DFT results

Formula	Symmetry	Theory	Result
BaSnScNbO₆	R3m	SevenNet-0 (machine-learned potential)	cell volume V (hexagonal axes, Z = 3) 435.3 Å³
CsMg₄Bi₃	P4/mmm	HSEsol	cell volume V (8 atoms) 262.4 Å³
PtNiSi₂	Pmn2₁	MACE-MPA-0 (machine-learned potential)	cell volume V (8 atoms) 110.4 Å³
TaNbC2	R-3m	MACE-MPA-0 (machine-learned potential)	cell volume V (hexagonal axes, 12 atoms) 135.9 Å³
RbTlTe₂	I4/mcm	GGA-PBE	cell volume V 630.4 Å³; number of atoms in the cell 16
Ba₉Nb₁₀O₃₀	P1̄	HSE	cell volume V 671.3 Å³; number of formula units Z 1; volume per atom 13.70 Å³
Eu3Al2P4	C2/c	r²SCAN+rVV10	cell volume V (Z = 4) 834.8 Å³
Nb₃RuCN₂	I4mm	SevenNet-0 (machine-learned potential)	cell volume V 169.2 Å³; number of formula units Z 2
alpha-CO	P213	r²SCAN+rVV10	cell volume V 153.6 Å³; number of formula units Z 4
BiScCl₆	C2	r²SCAN+rVV10	cell volume V 453.8 Å³; number of atoms in the cell 16
Ho₂O₂Te	I4/mmm	r²SCAN	cell volume V 188.0 Å³; number of atoms in the cell 10
SnSi₃C₄	P4̄3m	MACE-MPA-0 (machine-learned potential)	cell volume V 94.13 Å³; number of atoms in the cell 8
Ga₄As₂BiP	I4̄	GFN1-xTB (tight binding)	cell volume V 426.6 Å³; number of formula units Z 2; volume per atom 26.66 Å³
α-quartz SiO2	P3221	GGA-PBE	cell volume V 120.3 Å³; number of atoms in the cell 9
Eu₂CoAg	P4/mmm	PET-OMat-S (machine-learned potential)	cell volume V (Z = 1) 96.71 Å³
Sr₂Ga₂O₅	Pbca	r²SCAN	cell volume V (Z = 8) 1031 Å³
Y₃AgZn₂	P4/mmm	r²SCAN	cell volume V (Z = 1) 138.0 Å³
Ti₄RuPd	P4/mmm	HSE	cell volume V (6 atoms) 92.33 Å³; volume per atom 15.39 Å³
CsCl-type NH₄Cl	P4̄3m	DFT-LDA	cell volume V (6 atoms) 50.88 Å³
Cs₂IrClBr₅	I4mm	r²SCAN	cell volume V 607.7 Å³; number of atoms in the cell 18
RbHg2PaBr6	P21/c	r²SCAN+rVV10	cell volume V 754.8 Å³; number of formula units Z 2
Ga₇AlN₂P₆	R3m	GGA-PBE	cell volume V (hexagonal axes) 882.6 Å³; number of formula units Z 3; volume per atom 18.39 Å³
Hf₂SSe₃	P2/m	rVV10	cell volume V 301.1 Å³; number of formula units Z 2; volume per atom 25.09 Å³
LiNiO₂	P1̄	r²SCAN+U	cell volume V (12 atoms) 99.12 Å³
TiZn2Si	P4/mmm	vdW-DF2	cell volume V (Z = 1) 62.52 Å³
BiTiSiO5	C2/c	r²SCAN+U+rVV10	cell volume V 385.9 Å³; number of atoms in the cell 32
Cu₂BiAlSe₄	I4̄2m	r²SCAN	cell volume V 391.6 Å³; number of atoms in the cell 16; volume per atom 24.47 Å³
CaZn₅O₆	P3m1	BLYP	cell volume V 163.7 Å³; number of atoms in the cell 12
Ba₃TiMoO₈	R3m	PET-MAD-S 1.6 (machine-learned potential)	cell volume V (hexagonal axes) 657.3 Å³; number of atoms in the cell 39
BaAg₂SnGe	I4mm	DFT-LDA	cell volume V (Z = 2) 231.9 Å³
PtAs2O6	P-31m	r²SCAN	cell volume V (Z = 1) 96.75 Å³
BaLaSn₂O₆	Fm3̄m	SevenNet-l3i5 (machine-learned potential)	cell volume V 593.8 Å³; number of formula units Z 4; volume per atom 14.84 Å³